| Formula | Space group | System | Method | Grain-interior phonon thermal conductivity parallel to a at 100 nm grain size [W m-1 K-1] | κ_L ∥ b (within one 100 nm grain) [W m-1 K-1] | κ_L ∥ c (within one 100 nm grain) [W m-1 K-1] |
|---|---|---|---|---|---|---|
| triclinic SrBiO5As | P-1, #2 | at a temperature of 600 K | r²SCAN | 1.4 | 1.3 | 1.5 |
| orthorhombic CaCuMg14O16 (calcium copper magnesium oxide) | Pmmm, #47 | at a temperature of 300 K | r²SCAN | 8.8 | 8.8 | 7.0 |